Computed values

Calculations on Mn4FePtNi4 (space group P4mm) with PBEsol (remark: doubtful: a reported test of magnetic order or of stability may not show what is said of it; another spin order may be lower) yield a magnetic moment of 19.54 μB per formula unit.
Calculations on Ag24Si7BO32 (space group R3) with r²SCAN (remark: the magnetic order is undecided) yield a M_tot of 7.69 μB per formula unit.
With r²SCAN+D4, we obtain for TiPO3N (space group Ama2) a total magnetic moment of 0.00 μB/formula unit.
Calculations on Mn₂FeIr₂CoAl₂ (space group P4̄m2) with HISS (remark: another spin order may be lower) yield a net moment per formula unit of 12.62 μB.
Calculations on CsCoTi₂O₆ (space group Immm) with r²SCAN+rVV10 yield a total spin moment of 0.00 μB per formula unit.
Calculations on Sr₂CrWO₆ (space group C2/m) with r²SCAN+U yield a magnetic moment per formula unit of 0.00 μB.
With PBE+U, we obtain for CrSb2 (space group Pnnm) (remark: in its own antiferromagnetic order) a net magnetic moment of 0.00 μB per formula unit.
Calculations on Pb₄Sb₂Te₇ (space group R3̄m) with r²SCAN+rVV10 yield a magnetic moment of 0.00 μB per formula unit.
With r²SCAN+D4, we obtain for As4O7 (space group R-3m) a magnetic moment of 0.00 μB/formula unit.
Calculations on PbFCl-type strontium fluorochloride with r²SCAN+rVV10 yield a net moment per formula unit of 0.00 μB.
With HSE06, we obtain for Hf₂Zr₂TiCrN₆ (space group C2) (remark: not the ground state) a total magnetic moment per formula unit of 3.51 μB.
Calculations on CrTiTaO₆ (space group P4₂nm) with r²SCAN+U yield a magnetic moment per formula unit of 0.00 μB.
With r²SCAN+rVV10, we obtain for CsK5Mg6F18 (space group C2/m) a net moment per formula unit of 0.00 μB.
With r²SCAN, we obtain for HfCo₂Au (space group P4/mmm) a magnetic moment per formula unit of 0.94 μB.
With SCAN, we obtain for FeRhNi₄ (space group Amm2) a M_tot of 6.80 μB per formula unit.
Calculations on Pt5Ni4Co (space group P4/mmm) with optB88-vdW (remark: another spin order may be lower) yield a magnetic moment of 5.87 μB per formula unit.